Computed values

Calculations on RbICl6 (C2/c) with r2SCAN+rVV10 yield a formation energy relative to the convex hull of 0.0 meV per atom, an atomisation energy per atom of 2.13 eV per atom, a mass density of 3.13 g/cm³ and a DFT+SOC formation energy of -0.850 eV per atom.
Calculations on Rb₂NpBr₄F₂ (C2/m) with r2SCAN+rVV10 yield a formation energy relative to the convex hull of 35 meV per atom, an atomisation energy per atom of 4.05 eV per atom, a mass density of 4.76 g/cm³ and a DFT+SOC formation energy of -2.457 eV per atom.
Calculations on manganese tin oxide (Mn₂Sn₃O₈) (C2/m) with r2SCAN+U yield a formation energy relative to the convex hull of 57 meV per atom, a mass density of 5.83 g/cm³ and a DFT+SOC formation energy of -1.916 eV per atom.
Calculations on thallium barium bromide (TlBa₃Br₇) (Cmcm) with r2SCAN+rVV10 yield a formation energy relative to the convex hull of 89 meV per atom, an atomisation energy per atom of 3.94 eV per atom, a mass density of 4.39 g/cm³ and a DFT+SOC formation energy of -2.157 eV per atom.
Calculations on lithium terbium sulfide (LiTbS₂) (R-3m) with r2SCAN (remark: 4f levels left out) yield a formation energy relative to the convex hull of 0.0 meV per atom and a mass density of 4.63 g/cm³.
In experiments on Sr3InP3 (orthorhombic, Pnma), the density is 4.06 g/cm³ (X-ray density). With r2SCAN+rVV10, we obtain for strontium indium phosphide (Sr₃InP₃) (Cmce) a formation energy relative to the convex hull of 48 meV per atom, an atomisation energy per atom of 3.85 eV per atom and a mass density of 3.95 g/cm³.
With r2SCAN, we obtain for thallium uranium oxide (Tl₂U₂O₇) (Imma) a formation energy relative to the convex hull of 0.0 meV per atom, an atomisation energy per atom of 5.85 eV per atom, a mass density of 8.55 g/cm³ and a DFT+SOC formation energy of -2.674 eV per atom.
Calculations on manganese zirconium vanadium oxide (MnZrV₂O₆) (P1) with r2SCAN+U yield a formation energy relative to the convex hull of 82 meV per atom and a mass density of 5.16 g/cm³.
With r2SCAN+rVV10, we obtain for HgNpSnCl6 (P312) a formation energy relative to the convex hull of 173 meV per atom, an atomisation energy per atom of 3.41 eV per atom, a mass density of 3.90 g/cm³ and a DFT+SOC formation energy of -1.505 eV per atom.
Calculations on copper magnesium selenide (Cu₂MgSe₂) (P2₁) with r2SCAN yield a formation energy relative to the convex hull of 104 meV per atom, an atomisation energy per atom of 3.49 eV per atom and a mass density of 4.84 g/cm³.
Calculations on cesium potassium rhodium iodide (Cs₂KRhI₆) (Fm-3m) with r2SCAN+rVV10 yield a formation energy relative to the convex hull of 59 meV per atom, an atomisation energy per atom of 2.85 eV per atom, a mass density of 4.63 g/cm³ and a DFT+SOC formation energy of -1.132 eV per atom.
Calculations on calcium cobalt fluoride (CaCoF₅) (C2/c) with r2SCAN+U yield a formation energy relative to the convex hull of 0.0 meV per atom and a mass density of 3.24 g/cm³.